First-principles data

| Crystal | Space group | Theory | Volume of the unit cell (Z = 1) [Å³] |
|---|---|---|---|
| BaB2O3F2 | P321, trigonal | r²SCAN | 86.40 |